DFT results

formula	symmetry	theory	result
MgN2O6	Pa-3	SevenNet-l3i5 (machine-learned potential)	unit cell volume 454.2 Å³; number of atoms in the cell 36
B2 MgY	Pm-3m	r²SCAN	unit-cell volume (Z = 1) 55.53 Å³